DFT results

formula  space group  method  result
rhombohedral Ag<sub>3</sub>CmS<sub>3</sub>  R-3, no. 148  r2SCAN meta-GGA  conventional cell volume (hexagonal axes, 42 atoms) 926.9 Å³
Y2ZrO5  Pnma  r2SCAN meta-GGA  conventional cell volume (Z = 4) 377.3 Å³
tetragonal Al<sub>23</sub>Ca<sub>16</sub>SbO<sub>52</sub>  I-4, no. 82  r2SCAN meta-GGA  conventional cell volume 2736 Å³; number of formula units Z 2
tetragonal Al<sub>4</sub>CuNi<sub>5</sub>  P4/mmm, no. 123  DFT (PBEsol)  conventional cell volume (10 atoms) 115.3 Å³
Ir3PtSn4  Pmn21  DFT-LDA  conventional cell volume (Z = 2) 304.0 Å³
orthorhombic TiY<sub>4</sub>Sb<sub>5</sub>  Pmmn, no. 59  r2SCAN+rVV10  conventional cell volume 2238 Å³; number of formula units Z 8
YLu3Al4  Im-3m  DFT-LDA  conventional cell volume (16 atoms) 330.7 Å³; volume per atom 20.67 Å³
orthorhombic Al<sub>4</sub>Ni<sub>2</sub>WTi  Pmm2, no. 25  rev-vdW-DF2  conventional cell volume (Z = 1) 111.6 Å³
orthorhombic RuCo<sub>2</sub>Mn<sub>3</sub>As<sub>3</sub>  Amm2, no. 38  r2SCAN meta-GGA  conventional cell volume 246.8 Å³; number of atoms in the cell 18
cubic AuLi<sub>3</sub>  Fm-3m, no. 225  vdW-DF2  conventional cell volume 254.0 Å³; number of atoms in the cell 16
hexagonal Ir<sub>3</sub>HfCa<sub>2</sub>  P6<sub>3</sub>/mmc, no. 194  r2SCAN meta-GGA  conventional cell volume (Z = 2) 230.3 Å³
Ba2RuNbO6  P4/mmm  DFT (PBE)  conventional cell volume 137.2 Å³; number of atoms in the cell 10; volume per atom 13.72 Å³
TiNi2Al  P4/mmm  r2SCAN meta-GGA  conventional cell volume 50.74 Å³; number of formula units Z 1
A15 PbNb<sub>3</sub>  Pm-3n, no. 223  r2SCAN+D3  conventional cell volume 150.8 Å³; number of atoms in the cell 8
monoclinic BaVS<sub>3</sub> (barium vanadium sulfide)  P2<sub>1</sub>/c, no. 14  r2SCAN meta-GGA  conventional cell volume 479.0 Å³; number of formula units Z 4
cubic Cd<sub>2</sub>Nb<sub>2</sub>O<sub>7</sub> (cadmium pyroniobate)  Fd-3m, no. 227  DFT (PBEsol)  conventional cell volume 1113 Å³; number of atoms in the cell 88
SrCu2SiS4  I-42m  r2SCAN meta-GGA  conventional cell volume 315.5 Å³; number of formula units Z 2
chalcopyrite MgSiSb<sub>2</sub>  -  AM05  conventional cell volume 483.0 Å³; number of atoms in the cell 16
Zr2InN3  Immm  DFT (PBE)  conventional cell volume (Z = 2) 151.0 Å³
phenacite-type zinc germanate  -  r2SCAN meta-GGA  conventional cell volume (hexagonal axes, 126 atoms) 1681 Å³
orthorhombic Al<sub>3</sub>Y<sub>6</sub>O  Cmc2<sub>1</sub>, no. 36  r2SCAN meta-GGA  conventional cell volume 1025 Å³; number of atoms in the cell 40
CoZn2Ge  P63/mmc  MACE-MPA-0 (machine-learned potential)  conventional cell volume (8 atoms) 112.6 Å³
trigonal HgMgS<sub>2</sub>  P3m1, no. 156  r2SCAN meta-GGA  conventional cell volume 194.8 Å³; number of formula units Z 2; volume per atom 24.35 Å³
MgHgSi2As3P  P1  r2SCAN meta-GGA  conventional cell volume 183.7 Å³; number of atoms in the cell 8
orthorhombic TaLiCs<sub>2</sub>Se<sub>4</sub>  Fddd, no. 70  r2SCAN+rVV10  conventional cell volume (64 atoms) 2212 Å³; volume per atom 34.56 Å³
Ti4PdS8  I-4m2  MACE-MPA-0 (machine-learned potential)  conventional cell volume 510.9 Å³; number of atoms in the cell 26; volume per atom 19.65 Å³
tetragonal MgGeP<sub>2</sub> (magnesium germanium phosphide)  I-42d, no. 122  HSE06 hybrid DFT  conventional cell volume (16 atoms) 352.6 Å³
MgLa2Hg3  P4/mmm  HSEsol  conventional cell volume 152.3 Å³; number of atoms in the cell 6; volume per atom 25.39 Å³
fcc lithium  -  DFT-LDA  conventional cell volume 73.65 Å³; number of atoms in the cell 4; volume per atom 18.41 Å³
hexagonal Mo<sub>2</sub>SbP  P-6m2, no. 187  DFT (PBEsol)  conventional cell volume 65.86 Å³; number of formula units Z 1; volume per atom 16.46 Å³
KLaO2  Fd-3m  r2SCAN meta-GGA  conventional cell volume (64 atoms) 1178 Å³
monoclinic In<sub>4</sub>SrBaO<sub>8</sub>  Pm, no. 6  r2SCAN meta-GGA  conventional cell volume 213.7 Å³; number of formula units Z 1